HSE06 gives a tellurium atom occupying a bismuth lattice site in alpha-Mg<sub>3</sub>Bi<sub>2</sub> (P-3m1, no. 164) a (+1/0) thermodynamic transition level above the valence band edge of 0.24 eV and a (+1/0) thermodynamic transition level below the conduction band edge of 0.00 eV.